Computed values

- trigonal Cs2LiCoH6 [P-3m1]: HSE06 calculated smallest direct band-gap energy Eg,dir 4.49 eV, calculated band-gap energy (incl. SOC) 4.42 eV
- monoclinic Hf2ZrNi2Rh2As4 [Pm]: r2SCAN stiffness matrix element C11 219 GPa, stiffness matrix element C12 113 GPa, stiffness matrix element C13 115 GPa, stiffness matrix element C22 225 GPa, stiffness matrix element C23 128 GPa, stiffness matrix element C33 240 GPa
- MoRh2Cu [Pmc21]: r2SCAN ρ_calc 11.11 g/cc, energy above the convex hull of competing phases 33 meV/atom, cohesion energy 5.26 eV/atom, Fermi-level density of states 0.55 per eV per atom
- tetragonal BaMg2CoGa [P4/mmm]: r2SCAN net magnetization 0.0 μB/atom
- monoclinic Ba2N2Br [C2/c]: PBEsol (remark: without LO-TO splitting) highest phonon wavenumber at q = 0 (without LO–TO splitting) 1311 cm⁻¹
- triclinic C2H18N8O8P2 [P-1]: r²SCAN+rVV10 ⟨V_Bader⟩(C) 4.2 Å³, ⟨V_Bader⟩(H) 2.5 Å³, ⟨V_Bader⟩(P) 2.9 Å³, ⟨V_Bader⟩(O) 17.1 Å³, ⟨V_Bader⟩(N) 15.3 Å³
- monoclinic W6Mo [C2/m]: r2SCAN density of states within about 0.2 eV of the Fermi energy 0.418 states/eV per atom
- MgGeTeO6 [P-31c], Te vacancy: r²SCAN with HSE06 band edges (remark: further charges may be stable) (−1/0) CTL above the VBM 2.73 eV, (−1/0) CTL below the CBM 2.00 eV, (−2/−1) CTL above the VBM 3.35 eV, (−2/−1) CTL below the CBM 1.37 eV, (−3/−2) CTL above the VBM 4.08 eV, (−3/−2) CTL below the CBM 0.65 eV
- Mg2CdO3 [Immm]: PBEsol calculated energy gap 1.7 eV
- monoclinic P2H [C2/m]: r²SCAN+rVV10 formation energy per atom 0.0 eV/atom; vs expt.: P4H2 (phase not stated): formation enthalpy = 28.84 kJ/mol (298 K)
- monoclinic Cs2LaInCl6 [P2_1/c]: r²SCAN+rVV10 normalized first moment of the occupied In 5s projected density of states about the VBM -1.92 eV, In 5p PDOS per atom integrated over occupied states 0.8, Cl 3p PDOS per atom integrated over occupied states 5.6, normalized first moment of the occupied Cl 3p projected density of states about the VBM -2.55 eV
- monoclinic Mg2Sb3As [C2]: rVV10 V/N 30 A^3/atom
- Eu(CO3)F [C2]: r2SCAN formation energy per atom -2.6 eV/atom
- monoclinic C16H12CoO6 [P2_1/c]: r²SCAN+rVV10 c-axis hole mass mh,c 46 mₑ
- hexagonal RbZn4SbO7 [P6_3mc]: r2SCAN average Bader charge of Rb 0.85 e, average Bader charge of Zn 1.30 e, average Bader charge of Sb 3.05 e, average Bader charge of O -1.30 e
- orthorhombic SrMnTa2N4 [Cmcm]: r2SCAN Sr-4d N(EF) per eV per Sr atom 0.010, Mn-3d N(EF) per eV per Mn atom 0.090, Ta-5d N(EF) per eV per Ta atom 0.12, N-2p N(EF) per eV per N atom 0.022
- Np2AsON [P3m1]: r2SCAN plasma frequency 0.40 eV, Fermi-surface rms average of vF 0.85 ×10⁵ m/s, electrical resistivity times electron MFP 287 ×10⁻¹⁶ Ω m², ħω_p,min 0.26 eV, maximum Drude plasma frequency 0.45 eV, ρλ along the most favorable axis 227 ×10⁻¹⁶ Ω m²
- orthorhombic WTa2Ru5 [Fmm2]: HSE06 density of states within about 0.4 eV of the Fermi energy 0.609 states/eV per atom
- BaZnVF7 [P21/c]: r²SCAN+U magnetization 0.18 T
- monoclinic Zn3In2F8 [C2/m]: r²SCAN+rVV10 mean phonon frequency ⟨ω⟩ for Zn atoms 188 cm⁻¹, mean phonon frequency ⟨ω⟩ for In atoms 75 cm⁻¹, mean phonon frequency ⟨ω⟩ for F atoms 266 cm⁻¹
- RbGaThBr6 [P-31c]: r²SCAN+rVV10 Th 5f PDOS per atom integrated over occupied states 0.6, normalized first moment of the occupied Th 5f projected density of states about the VBM -1.64 eV, Br 4p PDOS per atom integrated over occupied states 5.3, normalized first moment of the occupied Br 4p projected density of states about the VBM -1.96 eV
- amorphous Ge32Sb21Te47: r²SCAN+D3 (remark: a learned potential made the glass) ΔE_form 0.0475 eV/atom
- Co2FeSi [P4/mmm]: PBEsol ρ_calc 7.939 g/cc, avg. NN distance rNN 2.364 angstrom
- monoclinic Sr2Mg2Pd [C2/c]: r2SCAN imaginary part of the dielectric constant due to interband transitions at 0.5 eV 86, imaginary part of the dielectric constant due to interband transitions at 0.75 eV 53, imaginary part of the dielectric constant due to interband transitions at 1 eV 33, imaginary part of the dielectric constant due to interband transitions at 1.25 eV 22, imaginary part of the dielectric constant due to interband transitions at 1.5 eV 15, imaginary part of the dielectric constant due to interband transitions at 2 eV 8.1
- orthorhombic YSi3 [Cmcm]: r2SCAN (remark: metallic, and in good metals electrons carry most of the heat) Pugh's ratio B/G 1.39, longitudinal wave speed cL 6.87 km s⁻¹, transverse elastic wave velocity vt 4.16 km s⁻¹, Debye-averaged speed of sound 4.60 km s⁻¹, Debye temperature θD 513 K, glass limit of κ_lat 1.2 W m⁻¹ K⁻¹
- PuVO3 [P21/c]: r²SCAN+U net magnetization 0.0 μB/atom
- RbIF6 [R-3m]: r²SCAN0 calculated energy gap 6.2 eV
- Pm-3m ScPt(110) on Fm-3m HgF2(110): r²SCAN+rVV10 smallest cross-interface atomic separation 1.88 angstrom, dipole potential step across the interface -1.81 eV
- orthorhombic Ba4Y2Cu5PdO14 [Pmmm]: r²SCAN+U Cu–O nearest-neighbor distance 1.84 angstrom, Pd–O nearest-neighbor distance 1.95 angstrom, Y–O nearest-neighbor distance 2.38 angstrom, Ba–O nearest-neighbor distance 2.75 angstrom
- Hg3MoO4 [P2/c]: r²SCAN+rVV10 (remark: without LO-TO splitting) highest phonon wavenumber at q = 0 (without LO–TO splitting) 898 cm⁻¹
- cubic Al3Co4Si4 [I-43m]: LDA (remark: doubtful: it includes the strain energy of another functional's geometry) formation energy per atom -0.2 eV/atom
- Ba2MgAu [P4/mmm]: r2SCAN V/N 36 A^3/atom